Computed values

tetragonal CaMn₂O₄ [No. 88]; r2SCAN+U shifted to the HSE06 gap; threshold energy for direct absorption of 1 per micrometer 3.73 eV; theoretical absorption onset relative to the band gap 0.26 eV; threshold energy for direct absorption of 10 per micrometer 4.67 eV; direct contribution to the absorption coefficient at 589 nm 0.00 per μm; theoretical maximum power conversion efficiency of a 0.5 μm thick solar cell from direct absorption 0.4 %
orthorhombic BaSrLaNbO₆ [No. 16]; r2SCAN shifted to the HSE06 gap; threshold energy for direct absorption of 1 per micrometer 4.90 eV; theoretical absorption onset relative to the band gap 0.25 eV; threshold energy for direct absorption of 10 per micrometer 5.35 eV; direct contribution to the absorption coefficient at 589 nm 0.00 per μm; theoretical maximum power conversion efficiency of a 0.5 μm thick solar cell from direct absorption 0.0 %
orthorhombic FrMnAlF₆ [No. 74]; r2SCAN+U shifted to the HSE06 gap; threshold energy for direct absorption of 1 per micrometer 6.76 eV; theoretical absorption onset relative to the band gap 1.43 eV; threshold energy for direct absorption of 10 per micrometer 9.15 eV; direct contribution to the absorption coefficient at 589 nm 0.00 per μm; theoretical maximum power conversion efficiency of a 0.5 μm thick solar cell from direct absorption 0.0 %
C5H7N11O6 [P-1]; r2SCAN+rVV10 shifted to the HSE06 gap; threshold energy for direct absorption of 1 per micrometer 3.12 eV; theoretical absorption onset relative to the band gap 0.18 eV; threshold energy for direct absorption of 10 per micrometer 4.51 eV; direct contribution to the absorption coefficient at 589 nm 0.00 per μm; theoretical maximum power conversion efficiency of a 0.5 μm thick solar cell from direct absorption 3.0 %